Calculated properties

Rb2Cu2TiS4 (P42/mcm, #132) was studied in DFT (LDA), where its unit-cell volume equals 380.3 Å³, its number of formula units Z equals 2 and its volume per atom equals 21.13 Å³.

TaTe2 (Pa-3) was studied in BEEF-vdW, where its unit-cell volume (Z = 4) equals 330.2 Å³.